Compound & Space group & Method & Result \\
\hline
In$_2$Ag$_2$MgBa & P$\bar{3}$m1 & r2SCAN meta-GGA & shortest Ag–In distance 2.77 angstrom; shortest Mg–Ag distance 3.03 angstrom; shortest Ba–In distance 3.66 angstrom \\
Cu$_2$CoTa & Pmmn & r2SCAN meta-GGA & density of states within about 0.2 eV of the Fermi energy 0.469 states/eV per atom \\